Computed values

DFT-r2SCAN predicts that TaNb$_{3}$Se$_{2}$ (C2/m) has a real dielectric function ε$_{1}$(633 nm) of 2.2 and an ε$_{2}$ at 633 nm of 21. DFT-r2SCAN gives AgPdTi2F11 (C2/m) (remark: has imaginary modes) a maximum imaginary frequency in the phonon spectrum (given as negative) of -25 cm^-1, a phonon cutoff frequency of 736 cm^-1 and a highest LO phonon frequency at Γ of 736 cm^-1. HSE06 with spin–orbit coupling predicts that Cd$_{4}$ZnO$_{5}$ (I4) has an intrinsic a-axis conductivity per unit relaxation time (σ$_{a}$/τ) at T = 600 K of 0.00049 ×10¹⁸ per Ω m s, an intrinsic a-axis conductivity per unit relaxation time (σ$_{a}$/τ) at T = 900 K of 0.027 ×10¹⁸ per Ω m s, an intrinsic σ/τ along c at 600 K of 0.00049 ×10¹⁸ per Ω m s and an intrinsic σ/τ along c at 900 K of 0.028 ×10¹⁸ per Ω m s. r2SCAN+rVV10 predicts that Sr2LaSb2 (P-3m1) has an occupation n_5d per La atom of 2.0, an occupation n_4f per La atom of 0.2, a normalized first moment of the occupied La 4f projected density of states about E$_{F}$ of -1.79 eV, an occupation n_5s per Sb atom of 1.7, a normalized first moment of the occupied Sb 5s projected density of states about E$_{F}$ of -9.29 eV and an occupation n_5p per Sb atom of 4.4. DFT-HSE06 predicts that TlPbSCl (P3m1) has a calculated energy band gap of 1.4 eV. DFT-r2SCAN predicts that LaIrAuAl5 (Imm2) has an average interband ε₂ between 800 and 2500 nm of 31. r2SCAN shifted to the HSE06 gap gives RaPtH$_{6}$ (R$\bar{3}$m) a threshold energy for direct absorption of 1 per micrometer of 4.26 eV, a calculated excess of the optical onset over the energy gap of 0.06 eV, a threshold energy for direct absorption of 10 per micrometer of 4.39 eV, an α at 589 nm (direct transitions only) of 0.00 per μm and an ideal solar cell efficiency η (thickness L = 0.5 μm, direct absorption) of 0.0 %. DFT-r2SCAN predicts that MgNiIrAl (F$\bar{4}$3m) has a Ni 3d contribution to N(E$_{F}$) in states per eV per Ni atom of 0.57, an Ir 5d contribution to N(E$_{F}$) in states per eV per Ir atom of 0.39 and an Al 3p contribution to N(E$_{F}$) in states per eV per Al atom of 0.25. r2SCAN+rVV10 shifted to the HSE06 gap predicts that C$_{20}$H$_{13}$BrO$_{5}$ (P$\bar{1}$) has a calculated excess of the optical onset over the energy gap of 0.12 eV, a threshold energy for direct absorption of 10 per micrometer of 3.29 eV, an α at 589 nm (direct transitions only) of 0.00 per μm and an ideal solar cell efficiency η (thickness L = 0.5 μm, direct absorption) of 11.1 %. r2SCAN+U predicts that Fe$_{2}$BP$_{3}$O$_{12}$ (P6$_{3}$/m) has a percent change in lattice parameter a per 1% change in volume of 0.39 and a percent change in lattice parameter c per 1% change in volume of 0.23. BSE on r2SCAN predicts that LiAlSnS$_{4}$ (I$\bar{4}$) has a linear dichroism in S K-edge XAS of 0.10 Mb and a BSE depth of the lowest-energy S K-edge XAS peak below the CBM of 1.6 eV. r2SCAN+U gives CuGaCrO4 (C2221) a mean atoms-in-molecules (AIM) basin volume for Cu of 8.5 Å3, a mean atoms-in-molecules (AIM) basin volume for Ga of 8.8 Å3, a mean atoms-in-molecules (AIM) basin volume for Cr of 7.5 Å3 and a mean atoms-in-molecules (AIM) basin volume for O of 11.7 Å3.